Compound	Space group	Functional	Free-carrier plasma frequency [eV]	Root mean square (RMS) electron velocity on the Fermi surface [×10⁵ m/s]	Resistivity–mean free path product (ρλ) [×10⁻¹⁶ Ω m²]	Lowest Drude plasma frequency [eV]	Maximum plasma frequency [eV]	Resistivity–mean free path product along the best axis [×10⁻¹⁶ Ω m²]
CaLaRh2Ga4	Amm2, #38	r2SCAN	4.11	5.38	16.3	3.82	4.51	13.7
Zr8Fe2Rh	C2/m, #12	r2SCAN	1.92	2.06	30.5	1.36	2.32	23.8
FeCo	P21/m, #11	r2SCAN	6.76	6.66	9.19	6.64	6.82	8.93
CaGa5	Immm	r2SCAN	6.22	10.1	14.0	5.06	7.49	10.1